Q: What does r²SCAN+rVV10 give for C10H8AuCl2N3O3 (C2/c)?
A: The conduction-band density-of-states effective mass is 13 m_e, the Nc at room temperature is 1.2e+21 cm^-3, the energy distance from the lowest conduction band to the next is 0.00 eV, the density-of-states mass md* for holes is 34 m_e, the hole effective density of states (Nv) at room temperature is 5e+21 cm^-3 and the energy separation between the two highest valence bands is 0.00 eV.

Q: What does DD-RSH-CAM give for an O-site vacancy (V_O) in Pb(OH)Cl (C2/m) (remark: further charges may be stable)?
A: The E(+2/0) - E_VBM is 2.32 eV and the E_CBM - E(+2/0) is 2.29 eV.

Q: What does r2SCAN give for Nb4SbS8 (P63/mmc)?
A: The DOS at the Fermi level is 0.30 per eV per atom.

Task: estimate the r²SCAN+rVV10 result for Pb2PdBr6 (P21/c).
Answer: mean Pb on-site force constant 44 N/m, mean Pd on-site force constant 182 N/m and mean Br on-site force constant 63 N/m

Q: What does r²SCAN+rVV10 give for a neutral Cd-site vacancy (V_Cd) in ordered Mg0.25Hg0.5Cd0.25Te (I-42m) (Cd-rich limit)?
A: The total magnetic moment change ΔM is 0.0 μB.

Q: What does PBEsol give for Ge6Si5C3 (Cm) (+1% uniaxial strain parallel to [001])?
A: The electronic density of states near the Fermi level (within about 0.4 eV) is 0.103 states/eV per atom, the strain energy per atom is 0.687 meV per atom and the σ_uniaxial (tensile > 0) is 1.406 GPa.

Q: What does r²SCAN+U give for Mn12O7F17 (P1)?
A: The bulk/shear modulus ratio is 2.66, the longitudinal acoustic velocity is 5.97 km s⁻¹, the sound velocity vT (shear mode) is 2.99 km s⁻¹, the average acoustic velocity is 3.36 km s⁻¹, the Debye characteristic temperature is 441 K and the minimum phonon thermal conductivity is 1.3 W m-1 K-1.

Task: estimate the r²SCAN+rVV10 result for Cs4V2S7 (C2/m).
Answer: E above hull 41 meV per atom, cohesion energy 3.97 eV atom⁻¹ and calculated density 3.33 g/cm3

Q: What does Meep, on r²SCAN give for Ti6Zn5In (P4/mmm)?
A: The WGP extinction ratio at 193 nm is 27.2 dB and the optical transmission through the wire-grid polarizer (WGP) at 193 nm is 29 %.

Q: What does r²SCAN+rVV10 shifted to the HSE06 gap give for C6H5ClIN (P212121)?
A: The direct absorption onset at α = 1 μm⁻¹ is 4.04 eV, the theoretical absorption threshold measured from the band-gap energy is 0.03 eV, the direct absorption onset at α = 10 μm⁻¹ is 4.23 eV, the coefficient of direct absorption for 589 nm light is 0.00 per μm and the limiting efficiency of a 0.5-micrometre-thick solar cell based on the direct absorption spectrum is 0.0 %.

Task: estimate the r²SCAN+rVV10 result for a tetragonal Mn2Au(110)/tetragonal Pt2Si(101) junction.
Answer: work of interfacial separation 2.72 J/m^2, closest atomic contact across the interface 2.51 Å and junction contact potential -0.24 eV

Q: What does r2SCAN give for ordered HgSe0.5Te0.5 (Fdd2)?
A: The mean atomic volume is 32.5 Å³/atom.